Calculated properties

[r2SCAN+U] Y₂CrRuO₇ in No. 74: site-projected magnetic moment of Cr = 2.32 μB, site-projected magnetic moment of Ru = -1.52 μB
[r2SCAN+U] MgV4O10 in Pmm2: formation energy from the elements = -2.43 eV/atom
[DFT-r2SCAN] MnAu4 in Immm: worst-axis resistivity scaling figure of merit ρ_0 × λ = 12.9 ×10⁻¹⁶ Ω m², degree of transport spin polarisation = 48 %
[DFT-r2SCAN] Sn₄OF₆ in No. 19: single-crystal elastic constant C44 = 7.3 GPa, single-crystal elastic constant C55 = 16.9 GPa, single-crystal elastic constant C66 = 10.7 GPa